Task: estimate the r2SCAN with HSE06 band edges result for substitutional nitrogen on the oxygen site (NO) in LiCuO (I4/mmm).
Answer: ZPL position for hole capture by a center of charge -1 1.18 eV, E_rel (h⁺ capture at q = -1) 0.23 eV, mean phonon energy ħω for hole capture at q = -1 66 meV, lower bound on the electron–phonon coupling strength (Huang–Rhys S) for hole capture at defect charge -1 3.4, classical barrier for nonradiative hole capture in charge state -1 1.00 eV and luminescence band maximum for radiative capture of a hole by the defect with charge -1 0.95 eV

Task: estimate the r2SCAN+rVV10 with HSE06 band edges result for Ni on Mo's site in MoS2 (P63/mmc) (remark: The perfect crystal gains by a distortion that a defect or a carrier set off in another calculation, so it is probably unstable at 0 K, and these numbers are for the undistorted form).
Answer: ZPL position for hole capture by a center of charge -1 0.95 eV, E_rel (h⁺ capture at q = -1) 0.07 eV, luminescence band maximum for radiative capture of a hole by the defect with charge -1 0.88 eV and emission linewidth at 300 K for hole capture by the -1 charge state 0.14 eV